r2SCAN+rVV10 predicts that strontium calcium titanium sulfide (Sr<sub>3</sub>Ca<sub>3</sub>TiS<sub>8</sub>) (R-3m) has a vibrational free energy at 50 K of 35 meV per atom, a vibrational free energy at 100 K of 33 meV per atom, a vibrational free energy at 200 K of 17 meV per atom, a vibrational free energy at 298 K of -9 meV per atom, a vibrational free energy at 600 K of -131 meV per atom and a vibrational free energy at 1000 K of -352 meV per atom.

r2SCAN+rVV10 predicts that C<sub>18</sub>H<sub>9</sub>BBrF<sub>2</sub>N<sub>3</sub> (P-1) has a number of electrons in occupied 2p states per C atom of 2.6, a VBM-referenced center of mass of the occupied C 2p partial DOS of -5.40 eV, a number of electrons in occupied 1s states per H atom of 0.6, a VBM-referenced center of mass of the occupied H 1s partial DOS of -6.33 eV, a number of electrons in occupied 2p states per B atom of 1.0 and a VBM-referenced center of mass of the occupied B 2p partial DOS of -7.38 eV.

r²SCAN gives C<sub>2</sub>SbSc<sub>3</sub> (P6<sub>3</sub>/mmc) an absorption cross section per unit volume of a small sphere in water from 400 to 700 nm of 17 μm²/μm³ and an absorption cross section per unit volume of a small sphere in water from 700 to 1350 nm of 7.1 μm²/μm³.

r2SCAN with HSE06 band edges predicts that substitutional Li on the Sr site in strontium calcium oxide (SrCa<sub>2</sub>O<sub>3</sub>) (P-3m1) (remark: further charges may be stable) has a 300 K emission peak width (FWHM) for capture of a CBM electron by the 0 charge state of 0.59 eV.

r²SCAN predicts that Sc<sub>4</sub>Ru<sub>2</sub>GaSn intermetallic (R-3m) has a principal component of the electric field gradient at the ruthenium site of -0.28 ×10²¹ V/m², a η of the EFG at Ru of 0.00, an unsigned quadrupole coupling constant (QCC) of Ru of 3.17 MHz, a highest NQR transition frequency for Ru of 0.951 MHz, a principal component of the electric field gradient at the gallium site of -0.12 ×10²¹ V/m² and a η of the EFG at Ga of 0.00.

r²SCAN predicts that Ti<sub>4</sub>Co<sub>5</sub>In intermetallic (P4/mmm) has a CIE 1976 lightness of 76, a CIE 1976 a* coordinate of 1, a yellowness (b*) of -4 and a colour coordinate C* (CIELAB) of 4.

r2SCAN+SOC predicts that valence-band holes in lanthanum magnesium zinc sulfide (La<sub>2</sub>MgZnS<sub>5</sub>) (Cmc2<sub>1</sub>) has a highest power factor normalised by the relaxation time at 300 K with a Seebeck coefficient of magnitude no less than 100 microvolts per K of 7.0 ×10¹⁰ W/(m K² s).

r²SCAN gives V<sub>13</sub>Mn<sub>2</sub> intermetallic (P-1) a net magnetization of 0.19 μ_B/atom.